PBEsol run on niobium carbide (#221) finished: unit-cell volume = 81.47 Å³, number of formula units Z = 3
PBE run on Zr₃Ru₂Pd (#164) finished: unit-cell volume = 107.5 Å³, number of formula units Z = 1
r2SCAN+rVV10 run on BiAs₂ (#12) finished: unit-cell volume = 329.9 Å³, number of formula units Z = 4
PBEsol run on Cd₃HgSe₄ (#8) finished: unit-cell volume = 453.2 Å³, number of formula units Z = 2, volume per atom = 28.32 Å³